At the r²SCAN level, Y2Ni2Cu3 (space group C2/m) shows an energy above hull of 63 meV/atom, a cohesive energy of 4.40 eV/atom, a states at Fermi level of 0.52 per eV per atom, an unenhanced Sommerfeld coefficient of 8.54 mJ/(mol K²) and a density of 7.17 g/cm³.